Computed values

According to r²SCAN, a complex of aluminum replacing hafnium and tungsten replacing hafnium in ordered Hf0.5Zr0.5O2 (Pc, monoclinic) (ordered alloy) (remark: some electrons of Al_Hf–W_Hf(-5) may be the host's own; Al_Hf–W_Hf(-5) may not be converged; some electrons of W_Hf(-4) may be the host's own) has a pairing energy for (Al_Hf–W_Hf)′′′′′ formed from Al_Hf′ + W_Hf′′′′ (energy released on pairing) of -0.13 eV. At the r²SCAN level, a complex of aluminum on a lattice site and interstitial carbon in silicon (remark: Al_Si–C_i can rearrange into a lower defect) shows a pairing energy for (Al_Si–C_i)^{×} formed from Al_Si′ + C_i^{•} (energy released on pairing) of 0.98 eV and a pairing energy for (Al_Si–C_i)′ formed from Al_Si′ + C_i^{×} (energy released on pairing) of 0.53 eV.